First-principles data

With DFT-r2SCAN, we obtain for intermetallic TiVIrAl in F-43m a unit cell volume (16 atoms) of 232.5 Å³ and a volume per atom of 14.53 Å³.
With EAM (force field), we obtain for body-centered cubic silver a cell volume (2 atoms) of 35.34 Å³.
With DFT-PBE, we obtain for barium lead hafnium oxide (Ba2PbHf3O9) in P4/mmm a unit cell volume (15 atoms) of 219.1 Å³.
With r2SCAN+rVV10, we obtain for K2MnSe2 in Ibam a cell volume V (20 atoms) of 586.8 Å³.
With revTPSS, we obtain for ordered In0.5Ga0.5N in I-42d a unit cell volume of 216.4 Å³ and a number of atoms in the cell of 16.
With DFT-r2SCAN, we obtain for intermetallic ZrTiZn in P4/mmm a cell volume (6 atoms) of 109.4 Å³.
With rMS-RPBEl, we obtain for Cs2SeF2Br2Cl2 in Fmmm a volume of the conventional unit cell (36 atoms) of 1362 Å³ and a volume per atom of 37.85 Å³.
Calculations on intermetallic W2IrRu in Cmmm with DFT-r2SCAN yield a unit cell volume of 119.0 Å³ and a number of atoms in the cell of 8.
Calculations on Ca2ZrTiSi2O10 in P-1 with DFT-r2SCAN yield a unit cell volume (16 atoms) of 193.8 Å³.
With DFT-r2SCAN, we obtain for Zr7TaSi8 in Cm a volume of the unit cell (32 atoms) of 553.1 Å³.
With DFT (LDA), we obtain for stannite CdCu2SiTe4 a unit cell volume of 426.5 Å³, a number of formula units Z of 2 and a volume per atom of 26.66 Å³.
Calculations on ruthenium iridium oxide (Ru2IrO6) in P4_2/mnm with DFT-r2SCAN yield a unit cell volume (18 atoms) of 189.2 Å³.
Calculations on BaSrZrSnO6 in F-43m with DFT-PBE yield a cell volume (40 atoms) of 586.9 Å³.
With DFT-HSE06, we obtain for LiBe4H21B4 in P-4 a conventional cell volume of 677.4 Å³ and a number of formula units Z of 2.
Calculations on potassium manganese oxide (KMnO2) in Pmmn with DFT-HSE06 yield a unit-cell volume (Z = 2) of 106.6 Å³.
With AM05, we obtain for intermetallic ScHfAuZn in P4mm a conventional cell volume of 72.75 Å³ and a number of formula units Z of 1.
With DFT-PBE, we obtain for Ni3In2Sb2 in C2/m a volume of the unit cell of 258.4 Å³ and a number of formula units Z of 2.
Calculations on silicon phosphide in I4mm with mBEEF yield a unit cell volume of 61.99 Å³ and a number of atoms in the cell of 4.
Calculations on AsSeBr in P3m1 with r2SCAN+D3(BJ) yield a conventional cell volume (3 atoms) of 77.05 Å³ and a volume per atom of 25.68 Å³.
With DFT-r2SCAN, we obtain for intermetallic Ti4MnIn2Ga in P4/mmm a unit cell volume (Z = 1) of 139.1 Å³.
With DFT-r2SCAN, we obtain for betaII-lithium iron silicate a volume of the unit cell (16 atoms) of 163.2 Å³.
Calculations on Fe3In in Pm-3n with DFT-r2SCAN yield a unit-cell volume (Z = 2) of 113.0 Å³.
With r2SCAN+rVV10, we obtain for ZnBeTe2 in R3m a cell volume (hexagonal axes) of 303.2 Å³ and a number of formula units Z of 3.
With Vashishta (force field), we obtain for silica in C2 a unit-cell volume of 405.5 Å³ and a number of atoms in the cell of 24.
Calculations on titanium dioxide-II with GFN1-xTB (tight binding) yield a unit cell volume (12 atoms) of 110.0 Å³.
With PET-OMat-S (machine-learned potential), we obtain for hafnium ruthenium vanadium nitride (Hf2Ru2VN5) in I4/mmm a unit cell volume of 210.8 Å³ and a number of atoms in the cell of 20.
Calculations on titanium vanadium cobalt boride (TiV2Co3B3) in Amm2 with DFT-r2SCAN yield a conventional cell volume of 174.4 Å³, a number of atoms in the cell of 18 and a volume per atom of 9.690 Å³.
Calculations on Al2Ga3SbAs4 in Cm with DFT-r2SCAN yield a volume of the conventional unit cell of 478.6 Å³ and a number of formula units Z of 2.
With DFT (LDA), we obtain for Hf3SnO8 in P-43m a unit cell volume of 127.9 Å³, a number of formula units Z of 1 and a volume per atom of 10.65 Å³.
With DFT-r2SCAN, we obtain for ordered NbW1.5Mo0.5 in Cmmm a conventional cell volume (24 atoms) of 394.8 Å³.
With DFT-PBE, we obtain for intermetallic CaPb3 in Pm-3m a volume of the conventional unit cell of 122.3 Å³, a number of atoms in the cell of 4 and a volume per atom of 30.57 Å³.
Calculations on NaK2IBr2 in Immm with DFT-PBEsol yield a unit cell volume (12 atoms) of 411.1 Å³.